{"compound": "CeCdSn2", "space_group": "#123", "method": "DFT (r2SCAN)", "ρ × λ (worst axis) [×10⁻¹⁶ Ω m²]": 15.1}
{"compound": "Pd6SnBi2", "space_group": "#8", "system": "As_Sn, 1 in 4", "method": "BEEF-vdW", "DOS within ~0.4 eV of EF [states/eV per atom]": 0.379}
{"compound": "Cs3PaSe8", "space_group": "#121", "method": "r2SCAN+rVV10", "Se–Se nearest-neighbor distance [Å]": 2.37, "closest Pa–Se contact distance [Å]": 2.82, "closest Cs–Se contact distance [Å]": 3.41}
{"compound": "TiCo4Ge3", "space_group": "I4/mmm", "method": "DFT (r2SCAN)", "second-order elastic constant C13 [GPa]": 136.9, "second-order elastic constant C33 [GPa]": 279.9, "second-order elastic constant C44 [GPa]": 35.60, "largest atomic spin magnetic moment [μB]": 1.086, "Voigt-Reuss-Hill Poisson ratio ν_VRH": 0.369, "longitudinal sound speed in the polycrystalline material [km s⁻¹]": 5.455}